Computed values

crystal  symmetry  method  result
Hf2Co12P7  P-6  DFT-r2SCAN  states at the Fermi level per eV per atom of its element (Hf 5d) 0.32; states at the Fermi level per eV per atom of its element (Co 3d) 0.36; states at the Fermi level per eV per atom of its element (P 3p) 0.12
ordered LaIn1.5Ga0.5  Pmm2  DFT-r2SCAN  states at the Fermi level per eV per atom of its element (La 5d) 0.88; states at the Fermi level per eV per atom of its element (La 4f) 0.061; states at the Fermi level per eV per atom of its element (In 5s) 0.013; states at the Fermi level per eV per atom of its element (In 5p) 0.20; states at the Fermi level per eV per atom of its element (Ga 4s) 0.018; states at the Fermi level per eV per atom of its element (Ga 4p) 0.21
Pd5Pt4Ge4  I4/m  DFT-r2SCAN  states at the Fermi level per eV per atom of its element (Pd 4d) 0.21; states at the Fermi level per eV per atom of its element (Pt 5d) 0.22; states at the Fermi level per eV per atom of its element (Ge 4s) 0.054; states at the Fermi level per eV per atom of its element (Ge 4p) 0.25
ordered YCu2Ge1.5Si0.5  P-4m2  DFT-r2SCAN  states at the Fermi level per eV per atom of its element (Y 4d) 0.49; states at the Fermi level per eV per atom of its element (Cu 3d) 0.13; states at the Fermi level per eV per atom of its element (Ge 4s) 0.040; states at the Fermi level per eV per atom of its element (Ge 4p) 0.37; states at the Fermi level per eV per atom of its element (Si 3p) 0.29
Ag2AuAsTe4  P2/m  r2SCAN+rVV10  states at the Fermi level per eV per atom of its element (Ag 4d) 0.063; states at the Fermi level per eV per atom of its element (Au 5d) 0.12; states at the Fermi level per eV per atom of its element (As 4s) 0.056; states at the Fermi level per eV per atom of its element (As 4p) 0.12; states at the Fermi level per eV per atom of its element (Te 5s) 0.011; states at the Fermi level per eV per atom of its element (Te 5p) 0.32
C8H7Cl4N2O2  P21/m  r2SCAN+rVV10  states at the Fermi level per eV per atom of its element (C 2p) 0.069; states at the Fermi level per eV per atom of its element (H 1s) 0.001; states at the Fermi level per eV per atom of its element (O 2p) 0.18; states at the Fermi level per eV per atom of its element (N 2p) 0.001; states at the Fermi level per eV per atom of its element (Cl 3p) 0.024
CaMg6Cu6  Immm  DFT-r2SCAN  states at the Fermi level per eV per atom of its element (Ca 3d) 0.75; states at the Fermi level per eV per atom of its element (Cu 3d) 0.078
Zr3Ir2PtAl3  P-62m  DFT-r2SCAN  states at the Fermi level per eV per atom of its element (Zr 4d) 0.49; states at the Fermi level per eV per atom of its element (Ir 5d) 0.37; states at the Fermi level per eV per atom of its element (Pt 5d) 0.14; states at the Fermi level per eV per atom of its element (Al 3p) 0.31
ordered Hf0.5Ti1.5N  Amm2  DFT-r2SCAN  states at the Fermi level per eV per atom of its element (Hf 5d) 0.42; states at the Fermi level per eV per atom of its element (Ti 3d) 0.67; states at the Fermi level per eV per atom of its element (N 2p) 0.063
Sc2Mo4Ga3C3  C2/c  DFT-r2SCAN  states at the Fermi level per eV per atom of its element (Sc 3d) 0.43; states at the Fermi level per eV per atom of its element (Mo 4d) 0.88; states at the Fermi level per eV per atom of its element (Ga 4s) 0.026; states at the Fermi level per eV per atom of its element (Ga 4p) 0.19; states at the Fermi level per eV per atom of its element (C 2p) 0.089
NiAg2Zn3  Cmmm  DFT-r2SCAN  states at the Fermi level per eV per atom of its element (Ni 3d) 0.62; states at the Fermi level per eV per atom of its element (Ag 4d) 0.042; states at the Fermi level per eV per atom of its element (Zn 3d) 0.006
LaRhPdAs2  P4/nmm  DFT-r2SCAN  states at the Fermi level per eV per atom of its element (La 5d) 0.30; states at the Fermi level per eV per atom of its element (La 4f) 0.093; states at the Fermi level per eV per atom of its element (Rh 4d) 0.41; states at the Fermi level per eV per atom of its element (Pd 4d) 0.33; states at the Fermi level per eV per atom of its element (As 4s) 0.045; states at the Fermi level per eV per atom of its element (As 4p) 0.32
YAgAuSi2  I-4m2  DFT-r2SCAN  states at the Fermi level per eV per atom of its element (Y 4d) 0.37; states at the Fermi level per eV per atom of its element (Ag 4d) 0.047; states at the Fermi level per eV per atom of its element (Au 5d) 0.060; states at the Fermi level per eV per atom of its element (Si 3p) 0.18
Ga5Sn4  I4/mmm  DFT-r2SCAN  states at the Fermi level per eV per atom of its element (Ga 4s) 0.11; states at the Fermi level per eV per atom of its element (Ga 4p) 0.25; states at the Fermi level per eV per atom of its element (Sn 5s) 0.084; states at the Fermi level per eV per atom of its element (Sn 5p) 0.35
Co3InSn5  C2/m  DFT-r2SCAN  states at the Fermi level per eV per atom of its element (Co 3d) 0.13; states at the Fermi level per eV per atom of its element (In 5s) 0.032; states at the Fermi level per eV per atom of its element (In 5p) 0.15; states at the Fermi level per eV per atom of its element (Sn 5s) 0.023; states at the Fermi level per eV per atom of its element (Sn 5p) 0.13
NaCoVSe3  P21/m  DFT-r2SCAN  states at the Fermi level per eV per atom of its element (Co 3d) 0.44; states at the Fermi level per eV per atom of its element (V 3d) 0.60; states at the Fermi level per eV per atom of its element (Se 4p) 0.18
La6Ni2Ge  Immm  DFT-r2SCAN  states at the Fermi level per eV per atom of its element (La 5d) 0.92; states at the Fermi level per eV per atom of its element (La 4f) 0.097; states at the Fermi level per eV per atom of its element (Ni 3d) 0.28; states at the Fermi level per eV per atom of its element (Ge 4s) 0.024; states at the Fermi level per eV per atom of its element (Ge 4p) 0.29
ScZr3Mn8  Cm  DFT-r2SCAN  states at the Fermi level per eV per atom of its element (Sc 3d) 0.71; states at the Fermi level per eV per atom of its element (Zr 4d) 0.78; states at the Fermi level per eV per atom of its element (Mn 3d) 0.46
Co2HfIn  P4/mmm  DFT-r2SCAN  states at the Fermi level per eV per atom of its element (Co 3d) 0.46; states at the Fermi level per eV per atom of its element (Hf 5d) 0.37; states at the Fermi level per eV per atom of its element (In 5s) 0.020; states at the Fermi level per eV per atom of its element (In 5p) 0.26
Hf3Ti4As4  Immm  DFT-r2SCAN  states at the Fermi level per eV per atom of its element (Hf 5d) 0.42; states at the Fermi level per eV per atom of its element (Ti 3d) 0.87; states at the Fermi level per eV per atom of its element (As 4s) 0.010; states at the Fermi level per eV per atom of its element (As 4p) 0.055
NbCuZn11  C2/m  DFT-r2SCAN  states at the Fermi level per eV per atom of its element (Nb 4d) 1.37; states at the Fermi level per eV per atom of its element (Cu 3d) 0.050; states at the Fermi level per eV per atom of its element (Zn 3d) 0.006
HfCu9In2  R-3m  DFT-r2SCAN  states at the Fermi level per eV per atom of its element (Hf 5d) 1.55; states at the Fermi level per eV per atom of its element (Cu 3d) 0.15; states at the Fermi level per eV per atom of its element (In 5s) 0.056; states at the Fermi level per eV per atom of its element (In 5p) 0.54
Sc2WRu5Si2  P4/mbm  DFT-r2SCAN  states at the Fermi level per eV per atom of its element (Sc 3d) 0.034; states at the Fermi level per eV per atom of its element (W 5d) 0.19; states at the Fermi level per eV per atom of its element (Ru 4d) 0.092; states at the Fermi level per eV per atom of its element (Si 3p) 0.017
MnNi12Sb3  P4/mmm  DFT-r2SCAN  states at the Fermi level per eV per atom of its element (Mn 3d) 0.12; states at the Fermi level per eV per atom of its element (Ni 3d) 0.64; states at the Fermi level per eV per atom of its element (Sb 5s) 0.019; states at the Fermi level per eV per atom of its element (Sb 5p) 0.37